Crystal	Symmetry	Theory	Static Kurtz–Perry effective NLO coefficient dKP [pm/V]	Maximum static SHG coefficient for parallel polarizations [pm/V]
LaBiO2I2	Pmma	the static χ⁽²⁾, static, by perturbation theory	0.00	0.00